First-principles data

Formula  Symmetry  Theory  C_abs/V of a small sphere in water (400–700 nm) [μm²/μm³]  C_abs/V of a small sphere in water (700–1350 nm) [μm²/μm³]
Ti6C5O  C2/m, monoclinic  DFT-r2SCAN  11  10
Sc2PtAuGe2  P3m1  DFT-r2SCAN  11  5.5
Sc5Mg2Rh2In  P4/mbm, tetragonal  DFT-r2SCAN  20  7.0
Mg3Ag3Au2  Pmmm, orthorhombic  DFT-r2SCAN  17  1.5
Sr3Ca2Rh2  C2/m, monoclinic  DFT-r2SCAN  29  7.6
PdV2Se2S4  C2/m, monoclinic  r2SCAN+rVV10  9.9  3.9
MgAg2Zn6  Immm, orthorhombic  DFT-r2SCAN  9.8  2.6
La2PdZn4Al3  P-4m2  DFT-r2SCAN  18  4.9